- rhombohedral RuCo<sub>3</sub>Cu (11-20) in R3m, rhombohedral, film thickness 3.8 Å: PBEsol+DMFT electronic heat capacity coefficient γ 114.40 mJ/(mol K²)
- Nb2SSeTe2 in P3m1, P3m1 order with 31% unlike pairs: PBEsol+DMFT electronic heat capacity coefficient γ 22.932 mJ/(mol K²)
- tetragonal CaY<sub>4</sub>Al<sub>5</sub> in P4/mmm, tetragonal: DFT (r2SCAN) energy above hull 73 meV/atom, cohesive energy 4.04 eV/atom, states at Fermi level 0.40 per eV per atom, unenhanced Sommerfeld coefficient 9.4 mJ/(mol K²), density 3.71 g/cm³
- tetragonal Ga<sub>3</sub>Al in I4/mmm, tetragonal: DFT (r2SCAN) energy above hull 128 meV/atom, cohesive energy 2.90 eV/atom, states at Fermi level 0.36 per eV per atom, unenhanced Sommerfeld coefficient 3.36 mJ/(mol K²), density 5.71 g/cm³
- orthorhombic Ti<sub>3</sub>MoNi in Cmcm, orthorhombic: DFT (r2SCAN) energy above hull 16 meV/atom, cohesive energy 5.07 eV/atom, states at Fermi level 0.82 per eV per atom, unenhanced Sommerfeld coefficient 9.60 mJ/(mol K²), density 6.66 g/cm³
- hexagonal Co<sub>3</sub>Ni in P-6m2, hexagonal: PBEsol+DMFT electronic heat capacity coefficient γ 53.68 mJ/(mol K²)
- hexagonal Y<sub>2</sub>Cu<sub>3</sub>Al in P6<sub>3</sub>/mmc, hexagonal: DFT (r2SCAN) energy above hull 40 meV/atom, cohesive energy 4.24 eV/atom, states at Fermi level 0.48 per eV per atom, unenhanced Sommerfeld coefficient 6.78 mJ/(mol K²), density 6.25 g/cm³
- Ti2NbAl5 in I4/mmm: DFT (PBEsol) lowest optical phonon at the zone centre (negative if imaginary) 155.3 cm⁻¹, mean linear thermal expansion coefficient at 300 K 9.585 10⁻⁶/K, mean Grüneisen parameter at 300 K 1.521, heat capacity at constant pressure at 300 K 182.08 J/(mol K), entropy at 298.15 K 190.00 J/(mol K)
- tetragonal hafnia (HfO2) in P4<sub>2</sub>/nmc, tetragonal: DFT (r2SCAN) isochoric heat capacity (50 K) 11.4 J/(mol K), isochoric heat capacity (100 K) 25.5 J/(mol K), isochoric heat capacity (200 K) 45.3 J/(mol K), isochoric heat capacity (298 K) 56.7 J/(mol K), isochoric heat capacity (600 K) 69.0 J/(mol K), isochoric heat capacity (1000 K) 72.6 J/(mol K); vs measured: HfO2 (phase not stated): heat capacity = 60.25 J/(mol K) (298.15 K)
- cubic RhLi<sub>7</sub> in Fm-3m, cubic, shear strain of +3.38% between the [001] and [110] directions: PBEsol+DMFT electronic heat capacity coefficient γ 7.552 mJ/(mol K²)
- Co3Pd2 in P4/mmm, on the lattice of Co3Ni2: PBEsol+DMFT electronic heat capacity coefficient γ 72.35 mJ/(mol K²)
- K2GeSe3 in P-1: r²SCAN+rVV10 vibrational entropy (50 K) 46.2 J/(mol K), vibrational entropy (100 K) 109.2 J/(mol K), vibrational entropy (200 K) 196.2 J/(mol K), vibrational entropy (298 K) 252.6 J/(mol K), vibrational entropy (600 K) 354.6 J/(mol K), vibrational entropy (1000 K) 430.8 J/(mol K)